DFT results

Cd5S4Te (space group I-4m2)
functional: PBEsol
unit cell volume: 528.1 Å³
number of formula units Z: 2

Cu4K2Se9Y4 (space group No. 12)
functional: r2SCAN+rVV10
unit cell volume (38 atoms): 891.9 Å³
volume per atom: 23.47 Å³